DFT results

r²SCAN+rVV10 predicts that KZnInSe<sub>3</sub> (space group P2<sub>1</sub>/m) has a magnitude of e²qQ/h at the Zn site of 3.68 MHz, a max. NQR freq. (Zn) of 1.01 MHz, an EFG tensor eigenvalue V<sub>zz</sub> for In of 5.76 ×10²¹ V/m², an EFG asymmetry parameter η at the In site of 0.20, a magnitude of e²qQ/h at the In site of 108 MHz and a max. NQR freq. (In) of 17.9 MHz.